DFT (PBEsol) run on CrV₂B₆ (space group #191) finished: theoretical density = 5.31 g cm⁻³, density of states at the Fermi level = 0.42 per eV per atom